cubic inverse perovskite Ca3SiO
functional: r2SCAN meta-GGA
unit cell volume: 103.6 Å³
number of atoms in the cell: 5
volume per atom: 20.71 Å³

ordered Li2Se0.75S0.25 (Pm-3m, cubic)
functional: r2SCAN meta-GGA
unit cell volume (12 atoms): 209.1 Å³

SnTi2SrO6 (P4/mmm, tetragonal)
functional: MACE-MPA-0+D3(BJ) (machine-learned potential)
unit-cell volume (Z = 1): 120.8 Å³

CdMgGe2P4 (I-4, tetragonal)
functional: RPBE
conventional cell volume: 374.6 Å³
number of formula units Z: 2
volume per atom: 23.41 Å³

SnAu2BaTe4 (I222, orthorhombic)
functional: rev-vdW-DF2
unit cell volume (16 atoms): 563.6 Å³
volume per atom: 35.22 Å³

Zn4HgCdTe6 (P3m1, trigonal)
functional: DFT (PBEsol)
unit cell volume (12 atoms): 360.0 Å³
volume per atom: 30.00 Å³

Ga2IrRuY2 (P21/m, monoclinic)
functional: DFT (PBE)
unit cell volume: 231.0 Å³
number of formula units Z: 2
volume per atom: 19.25 Å³

SnSi11 (Cm, monoclinic)
functional: MACE-MPA-0 (machine-learned potential)
conventional cell volume (24 atoms): 518.8 Å³